Computed values

Crystal	Space group	Functional	Remark	Formation energy per atom [eV per atom]	measured
Hf3N	P6322, No. 182	RPA@r²SCAN	-	-0.96	-
Pd2RuLa3	Cmmm, No. 65	r²SCAN	-	-0.57	-
Ba3Bi2	R-3	DFT-LDA	doubtful: it includes the strain energy of another functional's geometry	-0.97	-
MoW3	Cmmm, No. 65	HSE	doubtful: it includes the strain energy of another functional's geometry	0.00	-
InAg4	R-3m, No. 166	BEEF-vdW	-	0.04	-
rocksalt TlI	-	r²SCAN	-	-0.76	TlI (Cmcm): formation enthalpy -29.6 kcal/mol (single crystal, 298 K)
Y4SbAsTe2	P2/m, No. 10	r²SCAN+rVV10	-	-1.64	-
MgNd6S8	Fm-3m, No. 225	r²SCAN+rVV10	-	-2.27	-
Sc4Li3Zn	P4/mmm	DFT-LDA	doubtful: it includes the strain energy of another functional's geometry	0.08	-
Au3V4Ti2C3	C2/c, No. 15	r²SCAN	-	-0.55	-
GaInZn	P4/nmm, No. 129	r²SCAN	-	0.07	-
In3Pt2PdZr3	P-62m, No. 189	r²SCAN	-	-0.86	-